Calculated properties

scandium cobalt boride (ScCo3B2) (P6/mmm), spin polarization neglected / r2SCAN / density 6.72 g cm⁻³ / energy of cohesion 5.55 eV atom⁻¹ / density of states at the Fermi level 0.513 per eV per atom